Simulation summary

According to PET-OMat-S (machine-learned potential), InFe₂Mn in Fm3̄m, cubic (remark: not the ground state) has a unit cell volume (16 atoms) of 202.7 Å³.